Q: What does r²SCAN+rVV10 give for P [Pmna]?
A: The states at the Fermi level per eV per atom of its element (P 3p) is 0.007.

Task: estimate the r²SCAN result for Sc2MgCo2 [P4/m].
Answer: states at the Fermi level per eV per atom of its element (Sc 3d) 0.36 and states at the Fermi level per eV per atom of its element (Co 3d) 0.23

Task: estimate the r²SCAN result for ScMgGa4 [Immm].
Answer: states at the Fermi level per eV per atom of its element (Sc 3d) 0.91, states at the Fermi level per eV per atom of its element (Ga 4s) 0.048 and states at the Fermi level per eV per atom of its element (Ga 4p) 0.21

Q: What does r²SCAN give for ScTiAs [I4/mmm]?
A: The states at the Fermi level per eV per atom of its element (Sc 3d) is 0.87, the states at the Fermi level per eV per atom of its element (Ti 3d) is 0.61, the states at the Fermi level per eV per atom of its element (As 4s) is 0.004 and the states at the Fermi level per eV per atom of its element (As 4p) is 0.042.

Task: estimate the r²SCAN result for LaNi2Al5 [Immm].
Answer: states at the Fermi level per eV per atom of its element (La 5d) 0.42, states at the Fermi level per eV per atom of its element (La 4f) 0.085, states at the Fermi level per eV per atom of its element (Ni 3d) 0.29 and states at the Fermi level per eV per atom of its element (Al 3p) 0.21

Q: What does r²SCAN give for Sc2MgFe [P4/mmm]?
A: The states at the Fermi level per eV per atom of its element (Sc 3d) is 0.62 and the states at the Fermi level per eV per atom of its element (Fe 3d) is 1.20.

Task: estimate the r²SCAN result for Ag2InF6 [P21/c].
Answer: states at the Fermi level per eV per atom of its element (Ag 4d) 0.64, states at the Fermi level per eV per atom of its element (In 5s) 0.001, states at the Fermi level per eV per atom of its element (In 5p) 0.011 and states at the Fermi level per eV per atom of its element (F 2p) 0.089

Q: What does r²SCAN give for LiMg3Zn [Cmcm]?
A: The states at the Fermi level per eV per atom of its element (Zn 3d) is 0.002.

Q: What does r²SCAN give for NbMn4Pt15 [P4/mmm]?
A: The states at the Fermi level per eV per atom of its element (Nb 4d) is 0.44, the states at the Fermi level per eV per atom of its element (Mn 3d) is 0.16 and the states at the Fermi level per eV per atom of its element (Pt 5d) is 0.71.

Task: estimate the r²SCAN result for MgTi3 [P-6m2].
Answer: states at the Fermi level per eV per atom of its element (Ti 3d) 0.91

Task: estimate the r²SCAN+U result for Sr2Ti2O5 [Cmmm].
Answer: states at the Fermi level per eV per atom of its element (Sr 4d) 0.003, states at the Fermi level per eV per atom of its element (Ti 3d) 0.044 and states at the Fermi level per eV per atom of its element (O 2p) 0.003

Task: estimate the r²SCAN result for Mg6Ga2N [Fm-3m].
Answer: states at the Fermi level per eV per atom of its element (Ga 4s) 0.053, states at the Fermi level per eV per atom of its element (Ga 4p) 1.02 and states at the Fermi level per eV per atom of its element (N 2p) 0.18

Q: What does r²SCAN give for Y3RuRh [P21/c]?
A: The states at the Fermi level per eV per atom of its element (Y 4d) is 0.58, the states at the Fermi level per eV per atom of its element (Ru 4d) is 0.48 and the states at the Fermi level per eV per atom of its element (Rh 4d) is 0.29.

Task: estimate the r²SCAN+rVV10 result for Cu2At3 [Imm2].
Answer: states at the Fermi level per eV per atom of its element (Cu 3d) 0.61 and states at the Fermi level per eV per atom of its element (At 6p) 0.79

Task: estimate the r²SCAN result for SrZnGa3 [I-4m2].
Answer: states at the Fermi level per eV per atom of its element (Sr 4d) 0.25, states at the Fermi level per eV per atom of its element (Zn 3d) 0.011, states at the Fermi level per eV per atom of its element (Ga 4s) 0.022 and states at the Fermi level per eV per atom of its element (Ga 4p) 0.25

Task: estimate the r²SCAN result for Ba2Ni2In3 [C2/m].
Answer: states at the Fermi level per eV per atom of its element (Ba 5d) 0.51, states at the Fermi level per eV per atom of its element (Ni 3d) 0.65, states at the Fermi level per eV per atom of its element (In 5s) 0.038 and states at the Fermi level per eV per atom of its element (In 5p) 0.48